triclinic P10Si7Sr (space group P1, No. 1), Si_P defect, 1a site at (0.92, 0.64, 0.16) / HSE06 / E(+/-) - E_VBM: 1.01 eV / E_CBM - E(+/-): 0.35 eV
NaInSb3As (space group Pnma), temperature: 300, bands: hse06, carriers: electrons, doping: 19 / phonons at Γ and the response to a field (r²SCAN) / static dielectric constant εs (AMSET input): 17.8 / effective phonon energy for polar optical scattering: 13 meV
In2SeTe, two-dimensional crystal / HSE12s / theoretical widest band gap in the vicinity of the Fermi level: 1.940 eV / theoretical occupied-unoccupied gap: 1.940 eV
P42/mnm MoO2(001) on Fm-3m YN(100) / r²SCAN+rVV10 / shortest nearest-neighbor distance across the interface: 1.93 Å / interfacial dipole energy: 1.28 eV
Ba7Fe(BO3)6 (space group R-3), at 300 K / r²SCAN+U (remark: metallic, and in good metals electrons carry most of the heat; the lattice part leaves out scattering by electrons, so may be too high) / a-axis κph within one 100 nm crystallite: 0.89 W m-1 K-1 / lattice thermal conductivity κL of an individual 100 nm crystallite along the b axis: 0.89 W m-1 K-1 / c-axis lattice thermal conductivity of a single 100 nm grain: 0.93 W m-1 K-1
tetragonal AlCa6Ga (space group I4/mmm, No. 139) / vdW-DF3-opt1 (remark: doubtful: it includes the strain energy of another functional's geometry) / ΔHf: -0.19 eV/atom
orthorhombic Ag2BaEu (space group Pmn2_1, No. 31) / r2SCAN / volume per atom: 32.4 Å³/atom
C16H16BrF3O2 (space group P21) / r²SCAN+rVV10 / mean Bader charge on carbon atoms: 0.24 e / mean Bader charge on hydrogen atoms: 0.04 e / mean Bader charge on oxygen atoms: -1.19 e / mean Bader charge on bromine atoms: -0.07 e / mean Bader charge on fluorine atoms: -0.68 e
rhombohedral Cl6CsI (space group R-3, No. 148), (0001) biaxial strain, ε = -3% / PBEsol+D3(BJ) / energy relative to the unstrained structure: 7.890 meV atom⁻¹ / average in-plane stress (σxx + σyy)/2 (tensile > 0): -1.721 GPa
tetragonal Al3Ru4Ti (space group I4/mmm, No. 139), (001) facet, top layer 2 Al, then 2 Ru / r2SCAN / WF: 3.30 eV
RuBi2 (space group Fm-3m) / PET-OMat-S (machine-learned potential) / volume per atom: 25.0 Å³/atom
NaBH4 (space group P42/nmc), interstitial Li / r²SCAN with HSE06 band edges (remark: further charges may be stable) / E_ZPL (hole capture, initial charge 0): 6.33 eV / Franck–Condon shift for hole capture at charge 0: 1.44 eV / avg. phonon energy (h⁺ capture at q = 0): 51 meV / S (Huang–Rhys, lower bound) for h⁺ capture at q = 0: 28.1 / classical activation energy for non-radiative capture of a hole by the defect with charge 0: 4.16 eV / emission peak energy for radiative hole capture in charge state 0: 4.89 eV